DFT results

r²SCAN predicts that CaBiCuS3 [P21/m, #11] has a convex hull distance ΔE_hull of 57 meV atom⁻¹, a cohesive energy Ec of 3.86 eV per atom, a crystallographic density Dx of 5.07 g/cm3 and a SOC-corrected formation energy of -0.943 eV per atom.

r²SCAN gives Sc3RhAl3Ge2 [P-62m, #189] an interband imaginary permittivity ε″ at 0.5 eV of 16, an interband imaginary permittivity ε″ at 0.75 eV of 7.0, an interband imaginary permittivity ε″ at 1 eV of 17, an interband imaginary permittivity ε″ at 1.25 eV of 22, an interband imaginary permittivity ε″ at 1.5 eV of 21 and an interband imaginary permittivity ε″ at 2 eV of 20.

r2SCAN+rVV10 gives CaGe3Cl8 [Cm] an electron effective mass m* of 0.44 m₀.

r2SCAN+rVV10 predicts that Ba5AuBi2O [P4/mmm, #123] has a bulk modulus B of 34 GPa.